First-principles data

compound & theory & remark & ρ [g/cc] & Young's modulus [GPa] & avg. CN of cations & mean bond distance [Å] & formation energy per atom [eV atom⁻¹] \\
\hline
a-Sn–In–Ga–O (16.8 at.% Sn, 14.3 at.% In, 5.5 at.% Ga and 63.4 at.% O) & r2SCAN+rVV10 & a learned potential made the glass & 6.555 & 114.923 & 5.739 & 2.093 & -1.797 \\